DFT results

Calculations on SnPb3Te4 in C2/m, monoclinic with HSE06 yield a unit cell volume (16 atoms) of 543.0 Å³. Calculations on AlBN2 in P-4m2 with r2SCAN+D3(BJ) yield a unit cell volume (Z = 1) of 32.06 Å³. With rev-vdW-DF2, we obtain for VW2MoSe8 in Imm2 a unit cell volume of 487.8 Å³ and a number of atoms in the cell of 24. Calculations on CrScO2F2 in I41md, tetragonal with r2SCAN yield a unit cell volume of 272.4 Å³ and a number of formula units Z of 4. With HSE06, we obtain for Y2GeO5 in C2/c, monoclinic a unit cell volume (Z = 12) of 1432 Å³. Calculations on AlGa4N5 in Imm2, orthorhombic with r2SCAN yield a unit cell volume of 223.6 Å³ and a number of formula units Z of 2. With PET-OMat-S (machine-learned potential), we obtain for GeBi2S2Te2 in Imm2, orthorhombic a unit cell volume (Z = 2) of 436.6 Å³ and a volume per atom of 31.18 Å³. With PET-OMat-S (machine-learned potential), we obtain for Ga3AsSb2 in I-4m2, tetragonal a unit cell volume of 334.7 Å³ and a number of formula units Z of 2. Calculations on Ca4PrO(BO3)3 in Cm with revPBE yield a unit cell volume of 486.7 Å³ and a number of atoms in the cell of 36. With SevenNet-0+D3(BJ) (machine-learned potential), we obtain for AlLiTe2O8 in C2/m, monoclinic a unit cell volume (Z = 2) of 290.9 Å³. Calculations on Ba2Pd2Sn in Fdd2 with r2SCAN yield a unit cell volume (Z = 8) of 1142 Å³. With PBEsol, we obtain for Cd2SeTe in R3m, rhombohedral a unit cell volume (hexagonal axes) of 373.9 Å³ and a number of atoms in the cell of 12. With r2SCAN, we obtain for MoHfSi in Pnma, orthorhombic a unit cell volume (12 atoms) of 197.4 Å³. Calculations on Pd14FeTh5 in C2/m, monoclinic with r2SCAN yield a unit cell volume (Z = 2) of 735.6 Å³. With r2SCAN, we obtain for Si6CSn4Ge in P1, triclinic a unit cell volume of 269.7 Å³, a number of formula units Z of 1 and a volume per atom of 22.48 Å³. Calculations on In4As2PSb in I-4, tetragonal with HSE06 yield a unit cell volume of 467.7 Å³ and a number of formula units Z of 2. With r2SCAN+D3(BJ), we obtain for CTe2 in Pbcn, orthorhombic a unit cell volume (Z = 4) of 419.2 Å³ and a volume per atom of 34.93 Å³. Calculations on Sn2SeS3 in Pmc21, orthorhombic with PBEsol yield a unit cell volume of 268.6 Å³, a number of formula units Z of 2 and a volume per atom of 22.39 Å³. With r2SCAN+U, we obtain for MoFeO4 in P2/c, monoclinic a unit cell volume of 133.8 Å³ and a number of formula units Z of 2. Calculations on body-centered cubic W with PBE yield a unit cell volume (2 atoms) of 32.05 Å³. With PET-OMat-S (machine-learned potential), we obtain for Pb5S4Se in R-3m, rhombohedral a unit cell volume (hexagonal axes, 30 atoms) of 828.9 Å³. Calculations on Mn6CrTi5 in Immm, orthorhombic with vdW-DF-C09 yield a unit cell volume of 296.8 Å³ and a number of formula units Z of 2. With SevenNet-0 (machine-learned potential), we obtain for NbAu3Te4 in P-43m, cubic a unit cell volume (8 atoms) of 267.1 Å³ and a volume per atom of 33.39 Å³. Calculations on Ca3Mo2Si3O12 in Ia-3d with r2SCAN+U yield a unit cell volume (160 atoms) of 1854 Å³ and a volume per atom of 11.59 Å³.